Computed values

When VTlF3 [Pm-3m] is calculated with r2SCAN meta-GGA (remark: doubtful: two programs disagree under PBEsol), the highest zone-centre vibration of the computed cell is 500.3 cm⁻¹.

When PtMg3 [Pm-3m] is calculated with DFT (PBEsol), the highest zone-centre vibration of the computed cell is 338.9 cm⁻¹, the Poisson's ratio (Hill average) is 0.288, the longitudinal speed of sound in a polycrystal is 4.559 km/s, the transverse speed of sound in a polycrystal is 2.486 km/s and the elastic Debye temperature is 318.0 K.

We ran PET-OMAD-S (machine-learned potential) on TaW4Al6 [No. 38] and found that its highest zone-centre vibration of the computed cell is 428.9 cm⁻¹.

We ran r2SCAN meta-GGA on ordered Mg0.5Zn0.5Cl2 [No. 82] and found that its highest zone-centre vibration of the computed cell is 372.7 cm⁻¹.

When MgZrNi4 [No. 216] is calculated with DFT (PBEsol), the highest zone-centre vibration of the computed cell is 360.4 cm⁻¹, the Poisson's ratio (Hill average) is 0.296, the longitudinal speed of sound in a polycrystal is 6.073 km/s, the transverse speed of sound in a polycrystal is 3.267 km/s and the elastic Debye temperature is 462.4 K.

We ran PET-MAD-S 1.6+D3(BJ) (machine-learned potential) on AlTe [C2/m] and found that its highest zone-centre vibration of the computed cell is 438.1 cm⁻¹.